Simulation summary

TiTa2Mo (P4/mmm)
functional: r²SCAN
imaginary part of the interband dielectric function at 3 eV: 19
imaginary part of the interband dielectric function at 5 eV: 15

Sc2Ti6AsP3 (Amm2)
functional: PBEsol
cell volume per atom: 15.4 A^3/atom